| Crystal | Symmetry | Method | Highest zone-centre vibrational wavenumber from HSE06, excluding the LO shift [cm-1] | HSE06-calculated scattering efficiency S of the strongest Raman band above 50 cm⁻¹ [10⁻⁹ per cm and steradian] | Total Raman dS/dΩ (HSE06, non-LO modes with ω > 50 cm⁻¹) [10⁻⁹ per cm and steradian] | Area of the most intense Raman band as a percentage of the total spectral area (HSE06) [%] |
|---|---|---|---|---|---|---|
| MgZrO₃ | R3c, no. 161 | hybrid DFT (HSE06) | 752 | 34.1 | 240.9 | 14 |